Computed values

[DFT-r2SCAN] ZrRhPtCu [Pmmm, #47]: shear modulus = 88.3 GPa, Young's modulus = 231 GPa, Poisson ratio = 0.31, density = 12.4 g/cm³, hydrostatic bulk modulus = 204 GPa, universal anisotropy index = 0.30
[SCAN+rVV10] PtHgS2 [P3m1, #156]: formation energy = -0.41 eV/atom
[r2SCAN+rVV10] NaNdSe2 [R-3m, #166]: mean phonon frequency (Na) = 141 cm-1, mean phonon frequency (Nd) = 108 cm-1, mean phonon frequency (Se) = 130 cm-1
[DFT-r2SCAN] FrSc5S8 [C2/m, #12]: hole mass (at 4° from a) = 0.41 m_e, hole mass (along b) = 0.80 m_e, hole mass (at 4° from the normal to the ab plane) = 6.7 m_e
[r2SCAN shifted to the HSE06 gap] Ca2EuV2O8 [R-3m, #166]: refractive index at 589 nm (across c) = 0.76, refractive index at 589 nm (along c) = 1.70
[DFT-HSE06] (0 1 1) CuNi2(PO4)2 surface [P21/c, #14], terminated by Ni over half a plane of O and O, from the bulk band edges: surface ionization energy = 7.52 eV
[DFT-PBEsol] Hf2ZrVN4 [P3m1]: density of states within about 0.2 eV of the Fermi level = 0.499 states/eV per atom, shear modulus (Hill average) = 143.2 GPa, Young's modulus (Hill average) = 366.7 GPa, elastic constant C11 = 498.6 GPa, elastic constant C12 = 157.3 GPa, elastic constant C13 = 160.2 GPa
[DFT-r2SCAN] U3Np2P2 [C2/m, #12]: states at the Fermi level = 0.81 per eV per atom
[DFT-r2SCAN] Cu2B2SeS3 [C2, #5]: strongest infrared line = 533 cm-1, strongest infrared line's intensity = 707 km/mol, total infrared intensity = 2444 km/mol, highest polar longitudinal frequency = 669 cm-1
[DFT-r2SCAN] Ca2IrZnO6 [R3, #146] (remark: doubtful): electron effective mass = 1.50 m_e
[DFT-r2SCAN] YScCu3 [Cmcm]: interband ε2 (0.5 eV) = 105, interband ε2 (0.75 eV) = 71, interband ε2 (1 eV) = 51, interband ε2 (1.25 eV) = 31, interband ε2 (1.5 eV) = 19, interband ε2 (2 eV) = 8.6
[r2SCAN + SOC] C14H26MgO20S2 [P-1]: valence spin splitting = 0.00 meV, valence spin splitting coefficient α = 0.00 eV Å, conduction spin splitting = 0.00 meV, conduction spin splitting coefficient α = 0.00 eV Å
[DFT-r2SCAN] MnPd4Sb [C2/m, #12]: mean Bader charge (Mn) = 0.95 e, mean Bader charge (Pd) = -0.37 e, mean Bader charge (Sb) = 0.51 e
[DFT-HSE06] Al in place of Si at the interface of GaP on Si(001), 1.69×10¹⁴ per cm²: energy relative to the main interface site (in place of Si, in the interior of Si) = 1.12 eV, energy relative to the main interface site (in place of Si, in the first atomic layer of Si) = 0.00 eV
[HISS] Mo4Cu3 [Fmmm, #69], +3.6% strain along [001], no Poisson relaxation: density of states within about 0.2 eV of the Fermi level = 0.561 states/eV per atom
[DFT-r2SCAN] ScTiB4 [P6/mmm, #191]: elastic constant (C11) = 603 GPa, elastic constant (C12) = 49.6 GPa, elastic constant (C13) = 76.6 GPa, elastic constant (C33) = 432 GPa, elastic constant (C44) = 227 GPa
[DFT-r2SCAN] BaAg6P2 [P4/mmm, #123]: volume = 20.2 Å³/atom
[r2SCAN+rVV10 with HSE06 band edges] InBr3 [R-3, #148], zirconium substituting for indium: unpaired electrons (charge +1) = 0.00, unpaired electrons (charge 0) = 1
[DFT-r2SCAN] HfRh6Sn [P4/mmm, #123]: states at Fermi level with spin-orbit coupling = 0.69 per eV per atom
[r2SCAN+U] Ag2CuPtO4 [P2/m, #10]: field gradient Vzz (Cu) = -5.95 ×10²¹ V/m², field gradient's asymmetry (Cu) = 0.41, quadrupole coupling size (Cu) = 31.7 MHz, highest NQR line (Cu) = 16.3 MHz
[DFT-r2SCAN] Y8ZnIn3 [P63mc, #186]: volume = 27.9 Å³/atom
[DFT-r2SCAN] Ca2MgWN4 [Pmn21] (remark: elastically unstable): elastic constant (C44) = 59.4 GPa, elastic constant (C55) = 49.8 GPa, elastic constant (C66) = -0.9 GPa
[DFT-r2SCAN] MgRh2In2 [Imma, #74]: mean Bader charge (Mg) = 1.57 e, mean Bader charge (Rh) = -1.19 e, mean Bader charge (In) = 0.41 e
[DFT-r2SCAN] ordered VW0.75Mo0.25 [Pmmm, #47]: wavelength (dip in reflectance) = 410 nm, reflectance (dip in reflectance) = 53 %
[r2SCAN+rVV10 with HSE06 band edges] BeO (10−10)/Ru (0001) interface: electron barrier = 5.46 eV
[r2SCAN+U+rVV10] KUVCl6 [P-31c, #163]: field gradient Vzz (K) = -0.27 ×10²¹ V/m², field gradient's asymmetry (K) = 0.00, quadrupole coupling size (K) = 0.389 MHz, highest NQR line (K) = 0.194 MHz, field gradient Vzz (V) = -0.25 ×10²¹ V/m², field gradient's asymmetry (V) = 0.00
[rVV10] NiCO5 [P1, #1], up-up-down-down spin configuration: magnetic moment = 0.00 μB/atom
[DFT-r2SCAN] BiIrO4 [P21/c]: formation energy = -1.01 eV/atom
[DFT-r2SCAN] Sr8Si11 [Imm2, #44]: resistivity times mean free path along worst axis = 116 ×10⁻¹⁶ Ω m²
[DFT-r2SCAN] CeAsP4 [P21/m, #11]: nearest neighbours (P–P) = 2.16 Å, nearest neighbours (As–P) = 2.33 Å, nearest neighbours (Ce–P) = 3.05 Å
[DFT-r2SCAN] LaCuW2O8 [P-1]: electron Frohlich coupling = 4.72, electron polaron binding = 256 meV, hole Frohlich coupling = 5.55, mean longitudinal polar phonon = 51 meV
[r2SCAN+D3(BJ)] ε-InSe, rhodium substituting for indium (site 2 of 2), 1-in-16 replacement (remark: doubtful): net spin moment of the cell = 0.222 μB, largest spin moment on one atom = 0.142 μB